Q: What does r2SCAN+rVV10 give for a-Si₀.₆₄Al₀.₂₇Ca₀.₀₉O₁.₂₂₆N₀.₃₆₆ (remark: a learned potential made the glass)?
A: The material density is 2.72 g/cc.

Task: estimate the r2SCAN result for the (510) surface of Cu5Zn2Ga2 (C2/m) (ending in Ga over Cu5Zn2).
Answer: change in distance of the outermost Ga atoms from the slab midplane on relaxation 0.11 Å